Calculated properties

[r2SCAN] monoclinic intermetallic V6MoCr3 in No. 11: unit cell volume (20 atoms) = 262.2 Å³
[r2SCAN] Hf2Sn2S7Te in Cm: unit cell volume = 593.0 Å³, number of formula units Z = 2